formula, space group, functional, "cell volume V (hexagonal axes, 45 atoms) [Å³]", volume per atom [Å³]
NaH6SO6F, R3, SevenNet-0 (machine-learned potential), 377.5, 8.388